Simulation summary

With PBEsol+DMFT, we obtain for HfFe$_4$Co (space group F$\bar{4}$3m) a Sommerfeld coefficient of 189.12 mJ/(mol K²).